DFT results

- Sc3Al in Pm-3m: r²SCAN Curie–Weiss temperature 363 K
- orthorhombic RbOsCl₂F₆ in Pmmn: r2SCAN+rVV10 Curie–Weiss temperature -6.0 K
- monoclinic Ti₄V₂O₉ in Cc: r²SCAN Curie–Weiss temperature -466 K
- cubic Rb₂GdIrO₆ in Fm3̄m: r²SCAN (remark: With all its spins parallel, the crystal lies 30 meV per spin above this order in r2SCAN, which is far more than in the model. So its spins don't follow the model, and none of these values can be relied on) Curie–Weiss temperature 56 K
- KCd2MoF8 in P2/m: r2SCAN+U Curie–Weiss temperature 0.66 K
- RbCr3S3 in P63/m: r²SCAN Curie–Weiss temperature -1440 K, fastest spin-wave speed 70 km s⁻¹
- monoclinic NiCo₂O₆ in C2/m: r2SCAN+U+rVV10 Curie–Weiss temperature -59 K
- triclinic CoMoO₃(SeO₃)·H₂O in P1̄: r2SCAN+U Curie–Weiss temperature -13 K
- tetragonal LiMnInF₆ in P4₂nm: r2SCAN+U Curie–Weiss temperature -0.26 K
- tetragonal CaLa₄Zn₅ in P4/mmm: r²SCAN Curie–Weiss temperature 11 K
- Y6ReO12 in R-3: r²SCAN Curie–Weiss temperature 0.30 K
- triclinic KNiH₉C₂O₁₀ in P1̄: r2SCAN+U Curie–Weiss temperature -1.6 K
- monoclinic Fr₃Fe₂Br₈ in Cm: r2SCAN+U+rVV10 Curie–Weiss temperature -29 K
- Co2PdPtSi2 in P4mm: r²SCAN Curie–Weiss temperature 22 K
- EuAl2Se4 in Cccm: r2SCAN+U Curie–Weiss temperature -3.2 K
- triclinic CsSn₂VBr₈ in P1̄: r2SCAN+U+rVV10 Curie–Weiss temperature 0.65 K